Calculated properties

Zr2V3W4Mo in Cmm2 by rev-vdW-DF2 → unit-cell volume (20 atoms) 319.3 Å³
LaMoN3 in R-3 by r²SCAN → cell volume V (hexagonal axes) 416.4 Å³, number of atoms in the cell 30
CdHgSe2 in Cm, #8 by PBEsol+D3 → unit cell volume 434.5 Å³, number of formula units Z 4
MgGa in P-6m2, #187 by SevenNet-l3i5 (machine-learned potential) → volume of the conventional unit cell 39.86 Å³, number of formula units Z 1, volume per atom 19.93 Å³
W7Nb in P-4m2 by GFN1-xTB (tight binding) → cell volume (Z = 1) 139.1 Å³
CoCuAl2 in P4/mmm, #123 by MACE-MPA-0 (machine-learned potential) → volume of the conventional unit cell (Z = 1) 49.09 Å³
ScMgGa2 in P4/mmm, #123 by r²SCAN → volume of the unit cell 71.80 Å³, number of formula units Z 1
FeF3 in P63/mcm by r2SCAN+U → conventional cell volume (8 atoms) 113.0 Å³
ReWS4 in P-6m2, #187 by PBE+D3(BJ) → cell volume V 102.7 Å³, number of formula units Z 1, volume per atom 17.12 Å³
V4Co5Pd in Cm, #8 by GGA-PBEsol → cell volume V 461.6 Å³, number of formula units Z 4
AgGaCr4S8 in F-43m, #216 by r²SCAN → unit cell volume 1030 Å³, number of formula units Z 4, volume per atom 18.39 Å³
TiPd5Ge in P4/mmm, #123 by r²SCAN → unit cell volume (Z = 1) 107.9 Å³
EuZr(BO3)2 in P63/m, #176 by r²SCAN → volume of the conventional unit cell (20 atoms) 244.8 Å³
Hf3Ge3N8 in R-3m, #166 by r2SCAN+D3(BJ) → conventional cell volume (hexagonal axes, Z = 3) 485.8 Å³
Ag2CuPSe4 in I-4 by HSE → unit-cell volume (16 atoms) 377.7 Å³, volume per atom 23.61 Å³
CaPb2O2Br2 in Pnma, #62 by r2SCAN+rVV10 → cell volume 756.0 Å³, number of formula units Z 4
cotunnite lead fluoride by r²SCAN → cell volume 211.3 Å³, number of atoms in the cell 12
RbKCeTeO6 in F-43m, #216 by r2SCAN+rVV10 → conventional cell volume 580.8 Å³, number of atoms in the cell 40
ScRuNiZn in Pmmm, #47 by optPBE-vdW → volume of the conventional unit cell 58.08 Å³, number of formula units Z 1
KSeO4 in P-1 by HSE → cell volume V (Z = 2) 218.7 Å³
Lu2CS in R-3m, #166 by r2SCAN-L → unit cell volume (hexagonal axes, 12 atoms) 208.7 Å³
Li5Al4 in P-3m1, #164 by SevenNet-0 (machine-learned potential) → unit-cell volume 144.8 Å³, number of atoms in the cell 9, volume per atom 16.09 Å³
YZrSb in I4/mmm, #139 by r2SCAN+rVV10 → cell volume V 301.7 Å³, number of formula units Z 4
LuN (lutetium nitride) in Fm-3m, #225 by PET-OMat-S (machine-learned potential) → unit-cell volume 107.4 Å³, number of formula units Z 4
ScIn3O6 in Cm by r²SCAN → volume of the unit cell 259.1 Å³, number of formula units Z 2
TiAl2 in P6/mmm, #191 by TM → volume of the conventional unit cell 47.22 Å³, number of formula units Z 1
Zr3Te2Se in R32, #155 by HSE → conventional cell volume (hexagonal axes) 404.0 Å³, number of formula units Z 3, volume per atom 22.45 Å³
YNiBC in P4/nmm, #129 by MACE-MPA-0 (machine-learned potential) → volume of the unit cell 97.13 Å³, number of formula units Z 2, volume per atom 12.14 Å³
LaNi2PC in Cmcm, #63 by HSE → volume of the unit cell (Z = 4) 280.4 Å³
PbGe2Br3Cl3 in P3, #143 by optB86b-vdW → unit cell volume (9 atoms) 255.0 Å³
Tl3PS3 in R3m by r²SCAN → volume of the unit cell (hexagonal axes) 560.8 Å³, number of formula units Z 3
Pt (platinum) in P63/mmc, #194 by MEAM (force field) → volume of the conventional unit cell 60.15 Å³, number of atoms in the cell 4